Formula  Symmetry  Theory  Remark  Result
Zn5In2S8  I-4m2  r²SCAN  signs depend on the cell's orientation  second-harmonic coefficient (d31) 15.1 pm/V
orthorhombic CuBSe<sub>2</sub>  Pna2<sub>1</sub>, No. 33  r²SCAN  signs depend on the cell's orientation  second-harmonic coefficient (d33) -15.7 pm/V; second-harmonic coefficient (d31) 7.32 pm/V; second-harmonic coefficient (d32) 2.87 pm/V